## La3Au2In (P4/mmm)
r2SCAN results
ρ × λ (worst axis): 17.3 ×10⁻¹⁶ Ω m²